r2SCAN+U+rVV10 run on KCo2PdCl8 (P-1) finished: magnetisation μ_0M = 0.20 T